First-principles data

With r2SCAN, we obtain for Ni₆Sc₁₂Zn (Im3̄) an energy above the hull (EAH) of 37 meV atom⁻¹, a cohesive energy of 4.41 eV per atom, a D(E_F) of 0.93 per eV per atom, a γ_band of 41.6 mJ/(mol K²) and a crystal density of 4.43 g/cm3.

Calculations on Rh2FeGe (I4/mmm) with r2SCAN yield an energy above the hull (EAH) of 9 meV atom⁻¹, a cohesive energy of 5.26 eV per atom, a D(E_F) of 0.26 per eV per atom, a γ_band of 2.44 mJ/(mol K²) and a crystal density of 10.3 g/cm3.